BiGa2In6 (space group C2/m), (0 1 0) face, 9.4 Å thick | hybrid DFT (HSE06) (remark: doubtful: it includes the strain energy of another functional's geometry) | surface energy σ 0.35 J m⁻²
Hf2O(AsO4)2 (space group C2/m) | DFT (r2SCAN) | calculated direct band gap 5.12 eV | calculated energy gap including spin-orbit interaction 5.06 eV
Sn2Ru3Sc (space group P-3m1) | DFT (r2SCAN) | 11 component of the elastic stiffness tensor in Voigt notation 327 GPa | 12 component of the elastic stiffness tensor in Voigt notation 123 GPa | 13 component of the elastic stiffness tensor in Voigt notation 119 GPa | 33 component of the elastic stiffness tensor in Voigt notation 332 GPa | 44 component of the elastic stiffness tensor in Voigt notation 102 GPa | 14 component of the elastic stiffness tensor in Voigt notation -5.5 GPa
TaNpNa2N4 (space group P2/m) | r2SCAN shifted to the HSE06 gap | calculated absorption threshold measured from the band-gap energy 0.32 eV | optical absorption edge at 10 μm⁻¹ (direct transitions only) 2.35 eV | 589 nm absorption coefficient due to k-conserving transitions 0.00 per μm | ideal solar cell efficiency for a 0.5 μm thick absorber with direct absorption only 14.0 %
MoNbMg2O6 (space group R3) | r2SCAN+U | principal EFG component Vzz at the Nb site 1.36 ×10²¹ V/m² | ηQ(Nb) 0.00 | magnitude of CQ(Nb) 10.5 MHz | position of the highest-frequency peak in the niobium NQR spectrum 1.75 MHz | principal EFG component Vzz at the Mo site 0.77 ×10²¹ V/m² | ηQ(Mo) 0.00
Y2AlSi3 (space group Imm2) | DFT (PBEsol) (remark: without LO-TO splitting) | highest phonon wavenumber at q = 0 (without LO–TO splitting) 479 1/cm
ordered Cd0.5Hg0.25Zn0.25Se0.5S0.5 (space group Pmm2) | MACE-MPA-0 (machine-learned potential) | atomic volume 26.7 Å^3/atom
ordered ZnZr0.9375Ti0.0625N2 (space group P3m1) | DFT (r2SCAN) | atomic volume 12.2 Å^3/atom
Si, Ge–vacancy pair | DFT (r2SCAN) (remark: the host may rearrange around Ge_Si–v_Si(-2); the host may rearrange around v_Si(-2)) | binding energy Eb (positive means attraction) for Ge_{Si} (q = 0) + V_{Si} (q = -2) ⇌ (Ge_{Si}–V_{Si}) (q = -2) 0.18 eV
LiTl(110) on Sb2S3(100) | r2SCAN+rVV10 | shortest nearest-neighbour distance across the interface 2.36 Å | interfacial dipole shift -0.67 eV
Li3SnV4O12 (space group P1) | r2SCAN+U | Js 0.18 T
(ClO2)SbF6 (space group P2/c) | r2SCAN+rVV10 | B/G 1.76 | longitudinal wave velocity 3.14 km/s | transverse elastic wave velocity vt 1.78 km/s | mean sound speed 1.98 km/s | Debye temperature (ΘD) 246 K | glass limit of κ_lat 0.64 W m-1 K-1
ordered Sr0.75Ca0.25SnO3 (space group Pm) | hybrid DFT (HSE06) | calculated bandgap energy 3.68 eV
Ca2In4Si3Ge (space group Cm) | DFT (PBEsol) | polycrystalline longitudinal sound velocity 4.316 km/s | speed of sound (shear waves, polycrystal) 2.421 km/s | θD from elastic constants 278.8 K
Cu8Ge (space group I4/mmm) | DFT-LDA (remark: doubtful: it includes the strain energy of another functional's geometry) | heat of formation 0.01 eV/atom
K2NaAcCl6 (space group P21/c) | r2SCAN+rVV10 | Na–Cl nearest-neighbor distance 2.77 Å | Ac–Cl nearest-neighbor distance 2.87 Å | K–Cl nearest-neighbor distance 3.11 Å
PtMgSi (space group F-43m) | HSE12 | lowest q = 0 optical phonon frequency ν_opt (minus sign if imaginary) 197.2 1/cm
Rb3K3Te4S2 (space group P-62m) | r2SCAN+rVV10 | atomic volume 40.4 Å^3/atom
WSr2NaO6 (space group P21/c) | DFT (r2SCAN) | number of electrons in occupied 5d states per W atom 3.0 | centroid of the occupied W 5d PDOS (EF = 0) -3.88 eV | number of electrons in occupied 2p states per O atom 5.0 | centroid of the occupied O 2p PDOS (EF = 0) -1.80 eV
Pm-3m SrZrO3(110) on Fm-3m Na2Te(110) | r2SCAN+rVV10 with HSE06 band edges | ΔEv (SrZrO3 relative to Na2Te) -1.41 eV | ΔEc (SrZrO3 relative to Na2Te) 0.72 eV
PdFe4Mn3 (space group Fmmm) | DFT (r2SCAN) | maximum local magnetic moment 3.68 Bohr magnetons | Js 2.47 T | unsigned degree of spin polarisation at EF 52 % | magnetic energy difference ΔE = E_other − EFM (lowest-energy other order) 7 meV per magnetic atom
cubic BAs, free holes | HSE06+SOC | absolute Seebeck coefficient S(T = 300 K) at doping level N = 1e+18 cm⁻³ 426 uV/K | absolute Seebeck coefficient S(T = 300 K) at doping level N = 1e+19 cm⁻³ 237 uV/K | absolute Seebeck coefficient S(T = 300 K) at doping level N = 1e+20 cm⁻³ 95 uV/K | absolute Seebeck coefficient S(T = 300 K) at doping level N = 1e+21 cm⁻³ 32 uV/K
monoclinic LiBO2 | DFT (r2SCAN) | elastic shear modulus 37 GPa | Young's modulus 92 GPa
CsRbNpF6 (space group P-31c) | r2SCAN+U | principal EFG component Vzz at the Cs site 6.08 ×10²¹ V/m² | ηQ(Cs) 0.00 | magnitude of CQ(Cs) 0.505 MHz | position of the highest-frequency peak in the cesium NQR spectrum 0.108 MHz | principal EFG component Vzz at the Rb site 3.83 ×10²¹ V/m² | ηQ(Rb) 0.00